First-principles data

[r2SCAN+rVV10] amorphous Hf0.67Sr0.33O1.67 (remark: a learned potential made the glass): vibrational specific heat (harmonic, T = 100 K) = 0.139 J/(g K), vibrational specific heat (harmonic, T = 150 K) = 0.199 J/(g K), vibrational specific heat (harmonic, T = 200 K) = 0.244 J/(g K), vibrational specific heat (harmonic, T = 250 K) = 0.276 J/(g K), vibrational specific heat (harmonic, T = 300 K) = 0.300 J/(g K), vibrational specific heat (harmonic, T = 400 K) = 0.329 J/(g K)
[optB88-vdW] tetragonal Ni2CuGa (No. 123) (remark: doubtful): mean magnitude of the group velocity on the Fermi surface = 3.880 10⁵ m/s
[r2SCAN+rVV10] Fr2Na3Cl5 (Immm): energy separation between the two highest valence bands = 0.01 eV
[DFT-r2SCAN] hexagonal Hf2Fe3Ge (No. 194): DOS at EF with SOC = 0.37 per eV per atom
[rVV10] Ti3CN2 (Cmcm), (110) surface, 8.0 Å film (remark: doubtful: it includes the strain energy of another functional's geometry): E_surf = 2.30 J/m2
[DFT-r2SCAN] tetragonal CaMgZn (No. 129): G = 17.8 GPa, Young's modulus E = 45.9 GPa, Poisson's ratio = 0.29, crystal density = 2.90 g/cm3, inverse volume compressibility = 37.0 GPa, Ranganathan–Ostoja-Starzewski anisotropy index = 2.2
[DFT-PBEsol] trigonal Sr3As2 (No. 164): Debye temperature from elastic constants = 211.3 K
[DFT (LDA)] rhombohedral Ni6Se (No. 166): near-Fermi-level density of states (DOS, window half-width ≈ 0.2 eV) = 1.194 states/eV per atom
[r2SCAN+rVV10] hexagonal AlN(11-20)/cubic AlP(110): work of interfacial separation = 1.43 J/m2, shortest nearest-neighbor distance across the interface = 1.85 angstrom, interface dipole barrier = -1.02 eV
[r2SCAN+rVV10] distorted antiperovskite Ca3AsN: crystal density = 3.29 g/cm3, signed distance to the hull of all other phases (positive above) = -139 meV per atom, E_coh per atom = 4.23 eV atom⁻¹
[r2SCAN+rVV10] rhombohedral Y4P3 (No. 166): Y 4d PDOS per atom integrated over occupied states = 2.0, P 3p PDOS per atom integrated over occupied states = 3.9, occupied P 3p band centre relative to EF = -3.02 eV
[DFT-r2SCAN] triclinic MgAl5 (No. 1): optical absorption per unit volume of a small spherical particle in water between 400 and 700 nm = 2.3 μm²/μm³, optical absorption per unit volume of a small spherical particle in water between 700 and 1350 nm = 0.61 μm²/μm³
[DFT-r2SCAN] wurtzite AlN (No. 186), Mg-Mg pair (MgAl–MgAl): association energy (Mg_Al (q = 0) + Mg_Al (q = 0) → (Mg_Al-Mg_Al) (q = 0), positive means attraction) = 0.14 eV, association energy (Mg_Al (q = -1) + Mg_Al (q = 0) → (Mg_Al-Mg_Al) (q = -1), positive means attraction) = 0.23 eV, association energy (Mg_Al (q = -1) + Mg_Al (q = -1) → (Mg_Al-Mg_Al) (q = -2), positive means attraction) = -0.62 eV
[DFT-HSE06] Zr2Se3 (Cc): theoretical E_gap = 0.00 eV
[HSE06 on a learned potential's paths] rhombohedral Sb2Se2S (No. 166), Sb vacancy migration, ion charge: 3, path: the easiest: migration barrier = 0.70 eV
[r2SCAN shifted to the HSE06 gap] orthorhombic Ba2MnN3 (No. 64): theoretical E_onset − Eg = 0.23 eV, photon energy at which the direct absorption coefficient reaches 10 μm⁻¹ = 1.77 eV, linear absorption coefficient (direct transitions, 589 nm) = 13 per μm, ideal solar cell efficiency for a 0.5 μm thick absorber with direct absorption only = 25.3 %
[DFT-r2SCAN] Ga2SnO4 (Ama2), (010) surface, ending in Sn over 2 O, from the bulk band edges: CBM depth below vacuum = 2.42 eV
[DFT-r2SCAN] tetragonal NbMo (No. 129): Im ε_inter at ħω = 3 eV = 20, Im ε_inter at ħω = 5 eV = 21
[r2SCAN shifted to the HSE06 gap] monoclinic Na2CaHfO4 (No. 10): long-wavelength refractive index = 1.81, high-frequency dielectric constant = 3.27, n at 589 nm = 1.84, optical anisotropy Δn in the long-wavelength limit = 0.107, birefringence at a wavelength of 589 nm = 0.115, Abbe no. = 42
[rVV10+SOC] trigonal Zr3S2Se4 (No. 164): atomic volume = 25.0 Å³/atom
[DFT-r2SCAN] monoclinic MgZnSeTe (No. 9) (remark: without LO-TO splitting): ω_max(Γ) = 288 1/cm
[DFT-r2SCAN] tetragonal ScZrCu (No. 107): shortest Sc–Cu distance = 2.81 angstrom, shortest Zr–Cu distance = 2.85 angstrom
[DFT-r2SCAN] monoclinic Sr3Ag2Al4 (No. 12): Sr 4d projected DOS at the Fermi level (states/eV per Sr atom) = 0.45, Ag 4d projected DOS at the Fermi level (states/eV per Ag atom) = 0.076, Al 3p projected DOS at the Fermi level (states/eV per Al atom) = 0.62
[DFT (LDA)] Ru2Si (Pnma), (013) surface: E_surf = 2.62 J/m2